First-principles data

Task: estimate the r²SCAN result for KAl(BH4)4 in No. 70.
Answer: F_vib including zero-point energy at 50 K 204 meV per atom, F_vib including zero-point energy at 100 K 203 meV per atom, F_vib including zero-point energy at 200 K 197 meV per atom, F_vib including zero-point energy at 298 K 188 meV per atom, F_vib including zero-point energy at 600 K 139 meV per atom and F_vib including zero-point energy at 1000 K 38 meV per atom

Task: estimate the r²SCAN result for the TaAl3/Ga2AsSb(110) metal-semiconductor junction.
Answer: interface energy 1.30 J m⁻²